Br2 H1 Pu1 (#160) / r2SCAN+rVV10 / energy above the convex hull 0.0 meV per atom / cohesive energy 3.80 eV per atom / crystallographic density D_x 7.16 g/cc
Tl2Cu(SeO4)2·6H2O (#14) / r2SCAN+U / energy above the convex hull 0.0 meV per atom / crystallographic density D_x 4.05 g/cc / spin-orbit-corrected formation energy per atom -1.016 eV per atom [experimental value: density 3.94 g/cm³ (monoclinic, single crystal)]